Computed values

r2SCAN+rVV10 run on chalcopyrite MgGeAs₂(001) covered by SnSe(010) [Cmcm] finished: interface separation energy = 0.76 J m-2, shortest nearest-neighbor distance across the interface = 2.56 Å, potential step due to the interface dipole = -1.00 eV
r2SCAN+rVV10 run on Mo₂N(101) (anti-anatase type)/Ag(111) interface finished: work of interfacial separation per unit area = 1.92 J m-2, Wad (capped at 2γ_metal) = 1.92 J m-2, contact angle θ = 56.6 degrees, interfacial distance = 2.14 Å
r2SCAN+rVV10 run on bcc V(100) covered by NaCl-type NdS(100) finished: interface separation energy = 1.95 J m-2, shortest nearest-neighbor distance across the interface = 2.49 Å, Φ(film) − Φ(substrate) = -1.43 eV
r2SCAN+rVV10 run on cubic GaAs(100) covered by chalcopyrite MgGeAs₂(100), lattice match 2 finished: interface separation work (W_sep) = 1.99 J m-2, distance between the closest film and substrate atoms = 2.41 Å, interface dipole barrier = -0.65 eV